Computed values

[r²SCAN] type-d potassium copper trifluoride, for T = 300 K: third- to second-order force ratio F3/F2 in percent at classical thermal displacements = 25, 4ph percentage of the scattering rate of heat-carrying modes = 23, coherence contribution to lattice thermal conductivity in percent = 18
[r²SCAN] ordered BeGeAs1.5P0.5 in C2, for T = 600 K: third- to second-order force ratio F3/F2 in percent at classical thermal displacements = 21, 4ph percentage of the scattering rate of heat-carrying modes = 12, coherence contribution to lattice thermal conductivity in percent = 0.00
[r²SCAN] AlMnLa3S7 in P63, for T = 600 K: third- to second-order force ratio F3/F2 in percent at classical thermal displacements = 25, 4ph percentage of the scattering rate of heat-carrying modes = 11, coherence contribution to lattice thermal conductivity in percent = 30
[r²SCAN+rVV10] Si2Te in Cmcm, for T = 300 K: third- to second-order force ratio F3/F2 in percent at classical thermal displacements = 16, 4ph percentage of the scattering rate of heat-carrying modes = 12, coherence contribution to lattice thermal conductivity in percent = 0.00